First-principles data

CdGaPS [R3m] was studied in HSE06+D3, where its unit cell volume (hexagonal axes, Z = 3) equals 261.6 Å³.

ruthenium niobium oxide (RuNbO4) [Cmmm, No. 65] was studied in MACE-MPA-0 (machine-learned potential), where its unit cell volume (12 atoms) equals 140.0 Å³.

Within PET-OMat-S (machine-learned potential), intermetallic MnNi3 [P4/mmm, No. 123] is found to have a unit cell volume of 43.15 Å³, a number of atoms in the cell of 4 and a volume per atom of 10.79 Å³.

RbInGeTe3 [Cmcm, No. 63] was studied in r²SCAN+rVV10, where its unit-cell volume (24 atoms) equals 822.2 Å³.

W3O8(SO4) [P21/c, No. 14] was studied in HSE06+D3, where its conventional cell volume equals 815.4 Å³ and its number of atoms in the cell equals 64.

Within SG4, NaIn3As2Se2 [P-4m2, No. 115] is found to have a cell volume V of 235.4 Å³ and a number of atoms in the cell of 8.

Within r²SCAN+rVV10, sodium gold selenide (NaAuSe2) [P21/c, No. 14] is found to have a unit-cell volume (16 atoms) of 377.0 Å³ and a volume per atom of 23.56 Å³.

Within PET-OMAD-S (machine-learned potential), hcp Ta [P63/mmc] is found to have a conventional cell volume (2 atoms) of 36.29 Å³.

Within HSE06, cesium strontium iodide (CsSr2I5) [Cmcm, No. 63] is found to have a cell volume (32 atoms) of 1626 Å³ and a volume per atom of 50.82 Å³.

Within PET-MAD-S 1.6+D3(BJ) (machine-learned potential), AlBNP [R3m, No. 160] is found to have a unit cell volume (hexagonal axes) of 135.9 Å³ and a number of atoms in the cell of 12.

InGa2B2N5 [I-4m2, No. 119] was studied in PBE+D3(BJ), where its unit-cell volume (20 atoms) equals 194.7 Å³.

Within r²SCAN+U, lithium manganese gallium oxide (Li3Mn2Ga3O8) [Pm, No. 6] is found to have a unit cell volume (Z = 1) of 180.5 Å³.

thallium indium actinium iodide (TlIn2AcI6) [R3, No. 146] was studied in r²SCAN+rVV10, where its cell volume (hexagonal axes) equals 1424 Å³ and its number of formula units Z equals 3.

intermetallic Pd2Au3Zn [P-1, No. 2] was studied in r²SCAN, where its conventional cell volume (Z = 2) equals 192.1 Å³.

Within HSE06+D3, GaSF [Pnnm, No. 58] is found to have a unit cell volume of 215.9 Å³ and a number of atoms in the cell of 12.

cesium thulium zinc telluride (CsTmZnTe3) [Cmcm, No. 63] was studied in revPBE+D3, where its volume of the conventional unit cell (24 atoms) equals 821.0 Å³.